Computed values

Within QSGW, rhombohedral perovskite CsGeBr3 (lattice parameters and atomic positions from r2SCAN+rVV10) is found to have a calculated bandgap of 2.70 eV.

CdAs2O6 (P-31m, No. 162) was studied in HSE06, where its calculated bandgap equals 3.95 eV.

Li2Tl2USe4 (lithium thallium uranium selenide) (C2/m, No. 12) was studied in HSE06, where its calculated bandgap equals 2.11 eV.

Fe4Ti2SiGe (P4/nmm, No. 129) (2/2 SL) was studied in HSE06, where its calculated bandgap equals 1.91 eV.

Within HSE06, Rb2Y2SeS3 (P3m1, No. 156) is found to have a calculated bandgap of 2.89 eV.

Within HSE06, ScInF6 (scandium indium fluoride) (R-3, No. 148) is found to have a calculated bandgap of 8.35 eV.

Within HSE06, ZrZn2Ge2 (Cmcm) is found to have a calculated bandgap of 0.00 eV.

PbCd2ZnSe4 (lead cadmium zinc selenide) (Cm, No. 8) ((010) biaxial strain, ε = +0.8%) was studied in HSE06, where its calculated bandgap equals 0.94 eV.

Within DD-r2SCANH with spin-orbit coupling, Tl2WO6 (thallium tungsten oxide) (P321, No. 150) is found to have a calculated bandgap of 2.63 eV.

TiNiCuAl (P63mc) was studied in r2SCAN, where its calculated bandgap equals 0.00 eV.

Pt3ZnB (platinum zinc boride) (R-3m, No. 166) was studied in r2SCAN, where its calculated bandgap equals 0.00 eV.

Within HSE06, cryolite-type Na3ScCl6 is found to have a calculated bandgap of 5.63 eV.

Within r2SCAN+rVV10, BaPt2Bi2 (P21/m) is found to have a calculated bandgap of 0.00 eV.

MnRh2Ir5 (I4/mmm) was studied in HSE06, where its calculated bandgap equals 0.00 eV.

Sc(BF4)3 (P63/m) was studied in HSE06, where its calculated bandgap equals 7.86 eV.

Within r2SCAN, the Pt-Cu-Ga compound Pt8Cu2Ga (C2/m, No. 12) is found to have a calculated bandgap of 0.00 eV.